Crystal, Space group, Case, Method, Remark, Sommerfeld coefficient γ [mJ/(mol K²)]
nickel(II) telluride (NiTe), R3m, "(11-20) face, 10.3 Å thick layer", PBEsol+DMFT, -, 3.532
BaRu2Ge2, Fddd, "(010) biaxial strain, ε = +3%", PBEsol+DMFT, -, 4.040
Ti5Au7, C2/m, -, PBEsol+DMFT, -, 44.84
LaPdGa, P-6m2, -, PBEsol+DMFT, -, 4.593
IrRh2CoAl4, R-3m, -, PBEsol+DMFT, -, 9.888
CaNiSi2, Cmcm, "(001) surface, 3.9 Å film", PBEsol+DMFT, -, 8.232
V3Mo3Sb2, R32, "(10-10) surface, 4.1 Å film", PBEsol+DMFT, -, 24.024
NiCo3Al2, P4/mmm, -, PBEsol+DMFT, -, 43.908
HfMo5Ge2, P-4m2, -, PBEsol+DMFT, -, 10.152
Ti2Se, P6_3/mmc, -, PBEsol+DMFT, -, 5.271
V5Se4, I4/m, -, PBEsol+DMFT, -, 24.678
Ba2ZrNbO6, Pmma, 2/2 superlattice, PBEsol+DMFT, -, 5.59
ordered Mg0.5Zn1.5Ni, P6/mmm, -, PBEsol+DMFT, -, 3.357
HfNbN2, P6_3/mmc, -, PBEsol+DMFT, -, 5.044
VRh8, -, "(100) film, about 8 Å thick ({110} on the underlying cubic axes)", PBEsol+DMFT, -, 24.021
Nb2MoPt, P4/mmm, -, PBEsol+DMFT, -, 10.604
Ta2CoAl3, R-3m, -, PBEsol+DMFT, -, 13.926
NbAu5, Cmmm, -, PBEsol+DMFT, -, 20.298
ScPd4ZnGa2, P4/mmm, ordered P4/mmm structure with 100% unlike-atom pairs, PBEsol+DMFT, -, 9.160
TiTa3, C2/m, -, PBEsol+DMFT, -, 15.792
Ta3VN4, P-6m2, "(11-20) surface, 4.3 Å film", PBEsol+DMFT, -, 14.024
TiNbS4, P2/m, -, PBEsol+DMFT, -, 6.522
delta′-Ti2N, I41/amd, -, PBEsol+DMFT, -, 3.915
Pd8CuSi2, Immm, -, PBEsol+DMFT, -, 9.36
Sc3CoRh2Pt6, C2/m, "(001) biaxial strain, ε = -2.4%", PBEsol+DMFT, -, 56.18
FeRhS4, P2_1/c, -, PBEsol+DMFT, "doubtful: differences from other cells or methods may come from unequal k-meshes, smearings or other settings", 15.540
MnB4, Pnnm, "+3% biaxial strain in the (100) plane, other dimensions held", PBEsol+DMFT, -, 12.905
YCo4Ga, F-43m, -, PBEsol+DMFT, -, 81.30
TbRu2B2, I4/mmm, -, PBEsol+DMFT, -, 8.280
CaRh2GaSi, I4mm, pressurized to 5 GPa, PBEsol+DMFT, -, 4.560
Hf3Pd, P4/mmm, -, PBEsol+DMFT, -, 7.440
Sc2NbB6, P6/mmm, -, PBEsol+DMFT, -, 4.077